DFT results

Within r2SCAN meta-GGA, a (100) film of Au3SbBi2 (about 14 Å thick ({11-20} on the underlying hexagonal axes)) is found to have an electron work function of 4.26 eV.
Within r2SCAN meta-GGA, the (010) surface of La3Ni4Si4 (space group Immm) (ending in La3Ni4Si4 over La3Ni4Si4) is found to have an electron work function of 3.67 eV.
A (001) slab of orthorhombic Cu2Y (space group Imma) (top layer Y, then 2 Cu) was studied in r2SCAN meta-GGA, where its electron work function equals 2.84 eV.
Within DFT-LDA, a (001) slab of monoclinic ordered RuGe0.5Si0.5 (space group P2_1) (thickness t = 4.8 Å) is found to have an electron work function of 4.93 eV.
A (10-11) slab of rhombohedral NbTiC2 (space group R-3m) (top layer half a plane of Ti, then C) was studied in r2SCAN meta-GGA, where its electron work function equals 2.83 eV.
A (11-21) slab of hexagonal TlPdLa (space group P-62m) (top layer half a plane of PdTl, then La) was studied in r2SCAN meta-GGA, where its electron work function equals 3.39 eV.
Within r2SCAN meta-GGA, a (051) slab of orthorhombic SnCu2O3 (space group Imm2) (top layer O, then SnO) is found to have an electron work function of 5.05 eV.
Within r2SCAN+SOC, a (110) slab of tetragonal RuZr4 (space group I4/m) (thickness t = 11.0 Å) is found to have an electron work function of 3.60 eV.
Within HSE06 hybrid DFT, a (110) slab of tetragonal MoTa2 (space group I4/mmm) (thickness t = 6.8 Å) is found to have an electron work function of 4.78 eV.
The (100) surface of AlCr4Se8 (space group F-43m) (ending in 2 Se over Cr2Se2) was studied in r2SCAN meta-GGA, where its electron work function equals 5.56 eV.
Within BEEF-vdW, a (11-20) slab of rhombohedral PtCo (space group R3m) (thickness t = 5.3 Å) is found to have an electron work function of 5.15 eV.
Within WC, a two-dimensional structure of ordered NbS1.5Te0.5 (remark: doubtful) is found to have an electron work function of 5.70 eV.